TaMo3Fe8 (P3m1, No. 156) | r²SCAN | energy above the convex hull: 119 meV/atom | cohesive energy of the solid: 5.11 eV/atom | electronic density of states at the Fermi level N(EF): 0.58 per eV per atom | Sommerfeld constant without mass enhancement: 16.4 mJ/(mol K²) | calculated density: 9.61 g/cm^3 | SOC-corrected formation energy: 0.071 eV/atom
ErCo3Ga2 (P6/mmm, No. 191) | r²SCAN, harmonic, at constant volume | r²SCAN-calculated harmonic lattice heat capacity Cv at 298 K: 141.0 J/(mol K)
δ-Al3Ni2 (P-3m1, No. 164) | PBEsol+DMFT | γel: 3.365 mJ/(mol K²)
AsSeS (P21/c, No. 14) | r²SCAN+D4, harmonic, at constant volume | r²SCAN-calculated harmonic lattice heat capacity Cv at 298 K: 69.3 J/(mol K)